Formula  Symmetry  Method  Conventional cell volume (16 atoms) [Å³]
CuAg2VS3Se  Cm, no. 8  r2SCAN meta-GGA  395.3